Calculations on MgCsH$_3$ (space group R-3m) with the RPA on a reaction (on r2SCAN's orbitals) yield a mean energy to give off all its H2 by the RPA of 1.17 eV per molecule.